Simulation summary

| Compound | Symmetry | Case | Functional | Energy relative to the unstrained cell [meV/atom] | Uniaxial stress, positive in tension [GPa] |
|---|---|---|---|---|---|
| zinc-blende SiC | - | +4.5% axial strain along [111] at fixed cross-section | DFT (PBEsol) | 32.79 | 22.00 |
| rhombohedral Au5Sn | #155 | uniaxial strain ε = +2.4% along [0001] | MACE-MPA-0 (machine-learned potential) | 0.897 | 0.602 |